Computed values

Rb2SeI2Br4 in I4/m
functional: r2SCAN+rVV10 shifted to the HSE06 gap
refractive index at long wavelengths: 2.45
electronic permittivity: 6.01
refractive index at 589 nm: 3.01
birefringence at long wavelengths: 0.329
birefringence at 589 nm: 0.853
onset of direct absorption at 1 per μm: 2.22 eV

cadmium oxide in R3m, +2% uniaxial deformation along [0001]
functional: HSE06 hybrid DFT
calculated smallest direct gap: 1.049 eV
energy relative to the unstrained cell: 1.560 meV/atom
uniaxial stress, positive in tension: 1.594 GPa
lab value: unstrained CdO (rocksalt, Fm-3m): smallest direct gap = 2.3 eV (optical band gap)

melt-quenched amorphous Si₀.₇₂Ca₀.₁₆P₀.₀₆Ti₀.₀₆Ox
functional: r2SCAN+rVV10
remark: a learned potential made the glass
mean Born charge (Ca): 2.36 e
mean Born charge (O): -1.70 e
mean Born charge (P): 3.52 e
mean Born charge (Si): 3.27 e
mean Born charge (Ti): 3.96 e

Sr₃In₂O₆ in I4/mmm
functional: HSE06 hybrid DFT
electronic permittivity: 3.67
refractive index: 1.92
birefringence: 0.060
reflectance below the gap: 0.099
electronic polarisability: 19.4 Å³ per formula unit

ZnNiF₄ in Cmmm
functional: HSE06 hybrid DFT
calculated least direct gap: 5.76 eV

P-3m1 CaCd2As2(0001) on R-3m TlSbTe2(0001)
functional: r2SCAN+rVV10
work of separation: 0.506 J/m²
shortest distance across: 3.13 Å
interface dipole: 0.329 eV

MnTi₄Te₈ in C2/m
functional: HSE06 hybrid DFT
calculated band gap: 0.00 eV

Hf₂NiN in Cmcm
functional: r2SCAN meta-GGA
mean interband ε2 from 800 to 2500 nm: 30

K₉Hg₅TlTe₅ in P1
functional: r2SCAN+rVV10
energy of formation: -0.81 eV per atom

AgNO3 in R3c, Co on Ag's site, in equilibrium with the phases into which the crystal would decompose
functional: r2SCAN with HSE06 band edges
remark: further charges may be stable
formation energy with Fermi level at valence band top (charge +2): 0.38 eV
formation energy with Fermi level at valence band top (charge +1): 0.68 eV
formation energy with Fermi level at valence band top (charge 0): 3.16 eV

Hg7Cd8ReTe8S8 in P1
functional: r2SCAN+rVV10
shear modulus: 12 GPa
Young's modulus: 34 GPa

strontium lanthanum aluminate in I4mm
functional: GW (G0W0 from r2SCAN)
calculated smallest direct gap: 5.216 eV